Calculated properties

According to r²SCAN, Sr2PtRuO6 [C2/m] has a unit cell volume (20 atoms) of 248.0 Å³.
According to GGA-PBE, ordered Hf0.5Zr0.5O2 [Pmmn] has a volume of the conventional unit cell of 136.6 Å³ and a number of atoms in the cell of 12.
At the rSCAN level, ordered GaP0.25As0.75 [Amm2] shows a unit cell volume of 356.7 Å³ and a number of atoms in the cell of 16.
At the r²SCAN level, barium lutetium tantalate (Ba2LuTaO6) [I4/mmm] shows a volume of the conventional unit cell (Z = 4) of 590.8 Å³.
At the PET-OMat-S (machine-learned potential) level, Ni4SiV3 [Pm] shows a volume of the unit cell (8 atoms) of 94.68 Å³.
At the r2SCAN+rVV10 level, Ca2Cu3Zn [P63/mmc] shows a cell volume V of 208.8 Å³, a number of formula units Z of 2 and a volume per atom of 17.40 Å³.
According to r²SCAN, La2Ir4SnAs3 [P-4m2] has a cell volume V (10 atoms) of 193.6 Å³ and a volume per atom of 19.36 Å³.
According to GGA-PBE, Rb2Sn2O3 [I213] has a unit-cell volume (Z = 4) of 686.6 Å³.
At the r2SCANh level, PbLa3Mo6O24 [P1] shows a volume of the unit cell (Z = 2) of 1012 Å³.
According to PBE+SOC, wurtzite silver iodide has a unit cell volume (4 atoms) of 149.1 Å³.
At the vdW-DF2 level, tungsten oxytetrafluoride (WOF4) [P-1] shows a cell volume V (Z = 4) of 362.9 Å³.
At the mBEEF level, KScCdF6 [P312] shows a volume of the unit cell of 157.5 Å³, a number of atoms in the cell of 9 and a volume per atom of 17.50 Å³.